Calculated properties

Within r2SCAN meta-GGA, urusovite CuAlO(AsO₄) is found to have a net moment of 0.00 μB/atom.